hybrid DFT (HSE06) predicts that rhombohedral Cu4Mg3TeO8 (R-3m, no. 166) has a total spin moment of 0.00 μB/formula unit.
WC gives hexagonal UAgSn (P63/mmc, no. 194) (remark: another spin order may be lower) a magnetic moment of 2.73 μB per formula unit.
vdW-DF-C09 gives rhombohedral Sb2RuFeO6 (R3, no. 146) (remark: another spin order may be lower) a magnetic moment of 3.79 μB per formula unit.
DFT (r2SCAN) predicts that TcSi (P213) has a total magnetic moment of 0.00 μB per formula unit.